Simulation summary

Calculations on monoclinic LiAuO2 in C2/m, No. 12 with DFT-HSE06 yield a volume of the unit cell of 90.88 Å³ and a number of atoms in the cell of 8. With r2SCAN+rVV10, we obtain for Pa2I8Cl in C2/m a cell volume V (Z = 2) of 1089 Å³. Calculations on rhombohedral Ag2HN in R3m, No. 160 with DFT-PBE yield a unit cell volume (hexagonal axes) of 165.6 Å³, a number of formula units Z of 3 and a volume per atom of 13.80 Å³. With DFT-r2SCAN, we obtain for orthorhombic Gd11Ni4In9 in Cmmm, No. 65 a unit cell volume (Z = 2) of 1160 Å³. With DFT-r2SCAN, we obtain for cubic IrRh3 in Pm-3m, No. 221 a unit-cell volume of 55.55 Å³, a number of atoms in the cell of 4 and a volume per atom of 13.89 Å³. With r2SCANh, we obtain for Ca2Sn2Ge3O12 in I41/acd a volume of the unit cell (Z = 8) of 1923 Å³. Calculations on monoclinic NiAl2 in C2/m, No. 12 with DFT (LDA) yield a unit cell volume of 156.0 Å³ and a number of atoms in the cell of 12. With SevenNet-0 (machine-learned potential), we obtain for tetragonal NaBaCdSb in P42/mmc, No. 131 a cell volume V of 264.8 Å³ and a number of formula units Z of 2.